First-principles data

Al$_{2}$GaMg$_{5}$ (space group Cmcm, orthorhombic); r2SCAN; cell volume (Z = 4) 637.4 Å³
GeO$_{2}$ (germanium dioxide) (space group R32, rhombohedral); LDA; cell volume (hexagonal axes, 27 atoms) 486.0 Å³; volume per atom 18.00 Å³
Ba7Sr8Pb(O2)16 (space group P1); r2SCAN; cell volume 754.1 Å³; number of formula units Z 1; volume per atom 15.71 Å³
Hg$_{2}$Mg$_{2}$CsAs$_{3}$ (space group Pmmm, orthorhombic); PBEsol; cell volume (Z = 1) 211.9 Å³
MgGeN$_{2}$ (magnesium germanium nitride) (space group R$\bar{3}$m, rhombohedral); SevenNet-0 (machine-learned potential); cell volume (hexagonal axes, Z = 3) 118.4 Å³; volume per atom 9.870 Å³
zinc-blende ZnS (space group F-43m); PBE+D3; cell volume 155.6 Å³; number of formula units Z 4
Sn$_{4}$Pt$_{2}$Ca (space group Pnma, orthorhombic); r2SCAN; cell volume (28 atoms) 623.3 Å³
BiCuAsCl (space group R3m, rhombohedral); PBE+D3(BJ); cell volume (hexagonal axes) 319.8 Å³; number of atoms in the cell 12; volume per atom 26.65 Å³
ZnSnPb$_{3}$Te$_{5}$ (space group R3m, rhombohedral); LDA; cell volume (hexagonal axes) 907.0 Å³; number of atoms in the cell 30; volume per atom 30.23 Å³
α-YSF (space group P4/nmm); GAM; cell volume 100.1 Å³; number of atoms in the cell 6; volume per atom 16.68 Å³
Zn2Al3Sb3Se2 (space group Imm2); r2SCAN+rVV10; cell volume 528.0 Å³; number of formula units Z 2
SnZn$_{4}$SiO$_{8}$ (space group F$\bar{4}$3m, cubic); rigid-ion Morse (force field); cell volume 586.5 Å³; number of formula units Z 4
Sc₂K₂TeSeS₂ (space group Cm, No. 8); r2SCAN; cell volume 416.7 Å³; number of atoms in the cell 16
Pt$_{2}$GdSi$_{2}$ (space group P4/nmm, tetragonal); PBE+U; cell volume (Z = 2) 176.5 Å³; volume per atom 17.65 Å³
InSc$_{2}$YN$_{4}$ (space group P2/m, monoclinic); PBE; cell volume (8 atoms) 102.2 Å³; volume per atom 12.78 Å³
Bi$_{3}$Al$_{2}$Ga (space group P3m1, trigonal); r2SCAN; cell volume 386.0 Å³; number of atoms in the cell 12
Zn2B2O5 (space group Imm2); r2SCAN; cell volume 185.0 Å³; number of formula units Z 2
SnSi3O8 (space group Immm); MACE-MPA-0 (machine-learned potential); cell volume 220.9 Å³; number of formula units Z 2; volume per atom 9.204 Å³
VTa$_{3}$Sr$_{4}$O$_{12}$ (space group C2/m, monoclinic); r2SCAN; cell volume (Z = 2) 514.8 Å³; volume per atom 12.87 Å³
rock-salt mercury sulfide (space group Fm$\bar{3}$m, cubic); PBE; cell volume 174.2 Å³; number of atoms in the cell 8; volume per atom 21.78 Å³
Ga$_{3}$InPb$_{2}$O$_{8}$ (space group R$\bar{3}$m, rhombohedral); HSE06; cell volume (hexagonal axes) 553.0 Å³; number of formula units Z 3
NaTbO2 (space group R-3m); HSE06; cell volume (hexagonal axes) 170.0 Å³; number of formula units Z 3
Sn$_{5}$Ge$_{4}$Pb$_{3}$ (space group P3m1, trigonal); PET-OMAD-S (machine-learned potential); cell volume 385.4 Å³; number of formula units Z 1
VCo2Ga5 (space group P42/m); r2SCAN; cell volume (Z = 2) 241.8 Å³; volume per atom 15.11 Å³
RbLiI2 (space group Cmcm); MACE-MPA-0 (machine-learned potential); cell volume 665.6 Å³; number of formula units Z 4
VNa$_{2}$CsS$_{4}$ (space group I$\bar{4}$2m, tetragonal); r2SCAN; cell volume (Z = 2) 451.4 Å³; volume per atom 28.21 Å³
ReB$_{4}$ (rhenium tetraboride) (space group Immm, orthorhombic); PBE; cell volume 84.18 Å³; number of atoms in the cell 10
Zr$_{4}$C$_{2}$SbAs (space group P$\bar{6}$m2, hexagonal); r2SCAN; cell volume (Z = 1) 137.9 Å³
Cr2InSi (space group P-1); r2SCAN; cell volume (80 atoms) 1295 Å³; volume per atom 16.19 Å³
Ga3Re(NO2)4(NO3)16 (space group P1); r2SCAN+rVV10; cell volume (80 atoms) 984.0 Å³
ZnAgRbS$_{2}$ (space group C2/c, monoclinic); PBEsol; cell volume (20 atoms) 462.9 Å³
Sn$_{15}$MnTe$_{16}$ (space group Im$\bar{3}$m, cubic); r2SCAN+rVV10; cell volume (64 atoms) 1999 Å³